Calculated properties

| compound | space group | theory | remark | result |
|---|---|---|---|---|
| MnFePdNi3Pt2 | Amm2 | MACE-MPA-0 (machine-learned potential) | - | volume of the conventional unit cell 212.8 Å³; number of formula units Z 2; volume per atom 13.30 Å³ |
| LaFe5As3 | P21/m | r²SCAN | - | cell volume V 289.8 Å³; number of atoms in the cell 18; volume per atom 16.10 Å³ |
| MgZn3S2Se2 | P3m1 | MACE-MPA-0 (machine-learned potential) | - | cell volume V (8 atoms) 182.5 Å³; volume per atom 22.81 Å³ |
| Heusler VMn2Al | - | GGA-PBEsol | doubtful | cell volume 189.2 Å³; number of atoms in the cell 16 |
| NaPF6 (sodium hexafluorophosphate) | R-3 | r²SCAN | - | cell volume (hexagonal axes) 301.9 Å³; number of formula units Z 3 |
| Ca3Pt4Si2 | C2/m | SevenNet-0 (machine-learned potential) | - | unit cell volume (Z = 2) 370.1 Å³ |
| LiNiSn | P21/m | r²SCAN | - | volume of the conventional unit cell (24 atoms) 364.1 Å³ |
| Ga3ZrO6 | R-3m | r²SCAN | - | volume of the unit cell (hexagonal axes) 380.1 Å³; number of atoms in the cell 30 |
| NbTiS4 | Pmn21 | GGA-PBEsol | - | volume of the unit cell 221.6 Å³; number of formula units Z 2; volume per atom 18.47 Å³ |
| Nb2CSi | Imm2 | vdW-DF2 | - | cell volume V (Z = 2) 112.2 Å³; volume per atom 14.03 Å³ |
| Co19Si8B4 | C2 | r²SCAN | - | cell volume 613.2 Å³; number of atoms in the cell 62 |
| Mn7Pt2I14 | P-3 | r2SCAN+U+rVV10 | - | cell volume V (Z = 1) 750.0 Å³ |
| AgAuAl2Se4 | I-4 | HSE | - | unit cell volume (16 atoms) 392.4 Å³; volume per atom 24.52 Å³ |
| W2Ag | P-3m1 | EAM (force field) | - | volume of the conventional unit cell (3 atoms) 50.92 Å³; volume per atom 16.97 Å³ |
| AgMn2(PO4)2 | P-1 | r2SCAN+U | - | cell volume (26 atoms) 326.8 Å³; volume per atom 12.57 Å³ |
| Lu2Ga2SiGe3O14 | C2/m | r2SCAN+D3(BJ) | - | cell volume V 432.6 Å³; number of formula units Z 2; volume per atom 9.832 Å³ |
| Mg5InSi | P4/mmm | GGA-PBEsol | - | volume of the unit cell 153.3 Å³; number of formula units Z 1; volume per atom 21.90 Å³ |
| Hg3ZnSe4 | R3m | Stillinger-Weber (force field) | - | conventional cell volume (hexagonal axes) 639.3 Å³; number of formula units Z 3 |
| chalcopyrite silver aluminium sulfide | - | PET-MAD-S 1.6+D3(BJ) (machine-learned potential) | - | cell volume (Z = 4) 334.3 Å³; volume per atom 20.90 Å³ |
| CoSi (cobalt monosilicide) | F-43m | GFN1-xTB (tight binding) | - | conventional cell volume (8 atoms) 139.3 Å³ |
| ordered Si0.25Ge0.75 | P3m1 | r²SCAN | - | volume of the conventional unit cell (8 atoms) 176.4 Å³; volume per atom 22.05 Å³ |
| RbInAsH | P63mc | MACE-MPA-0+D3(BJ) (machine-learned potential) | - | unit cell volume (8 atoms) 208.0 Å³ |
| Zn3Mn | Pm-3m | SevenNet-0 (machine-learned potential) | not the ground state | unit-cell volume (4 atoms) 55.24 Å³ |
| BaMg2Sn | P4/nmm | r²SCAN | - | unit cell volume (16 atoms) 489.8 Å³ |
| α-quartz GeO2 | P3121 | rigid-ion Morse (force field) | - | cell volume 149.6 Å³; number of atoms in the cell 9 |
| In2Al4P3As3 | P3m1 | N12 | - | cell volume V 272.1 Å³; number of atoms in the cell 12; volume per atom 22.67 Å³ |
| diamond cubic silicon | Fd-3m | r²SCAN | - | unit-cell volume 161.0 Å³; number of atoms in the cell 8 |
| AgCu2In4 | Fmm2 | r²SCAN | - | cell volume 554.0 Å³; number of atoms in the cell 28; volume per atom 19.79 Å³ |
| Zr3In2Al | P4/mmm | TM | - | cell volume V 124.0 Å³; number of formula units Z 1 |
| HfPdGe | P-6m2 | GGA-PBEsol | - | cell volume V (Z = 1) 49.46 Å³; volume per atom 16.49 Å³ |
| C26H16O2 | P21/c | r2SCAN+D3(BJ)-ATM | - | unit cell volume 854.7 Å³; number of formula units Z 2 |
| Mg3CuNi2In3 | P-62m | GGA-PBEsol | - | volume of the conventional unit cell (Z = 1) 150.7 Å³; volume per atom 16.74 Å³ |